Computed values

Compound & Symmetry & Theory & Result \\
\hline
SnPd5Mn2 & Pbam & r²SCAN+rVV10 & unit-cell volume 245.6 Å³; number of atoms in the cell 16 \\
ZnIrTe & F-43m & r²SCAN+rVV10 & unit-cell volume 229.6 Å³; number of formula units Z 4; volume per atom 19.13 Å³ \\
AlPtCo5Nb & Amm2 & DFT (PBEsol) & unit-cell volume 192.2 Å³; number of atoms in the cell 16 \\
barium pyroborate (Ba2B2O5) & Immm & r2SCAN meta-GGA & unit-cell volume (Z = 2) 322.6 Å³ \\
CuPt-ordered Ga2PAs & R3m & PBE+D4 & unit-cell volume (hexagonal axes) 258.5 Å³; number of atoms in the cell 12 \\
CuRuBC & Amm2 & DFT (PBEsol) & unit-cell volume 71.67 Å³; number of atoms in the cell 8; volume per atom 8.959 Å³ \\
Ta3C2 & R3m & DFT (PBE) & unit-cell volume (hexagonal axes) 194.1 Å³; number of atoms in the cell 15; volume per atom 12.94 Å³ \\
SnGeSi2 & P-1 & r2SCAN meta-GGA & unit-cell volume (80 atoms) 1953 Å³ \\
Sr4O2IBr3 & Cm & WC & unit-cell volume (20 atoms) 553.8 Å³ \\
Pu2Br3F2 & C2/m & r²SCAN+rVV10 & unit-cell volume 355.6 Å³; number of atoms in the cell 14 \\
RuO2 & P42/mnm & LAK & unit-cell volume 64.83 Å³; number of formula units Z 2 \\
Ga2PSb & P3m1 & HISS & unit-cell volume 383.9 Å³; number of formula units Z 4 \\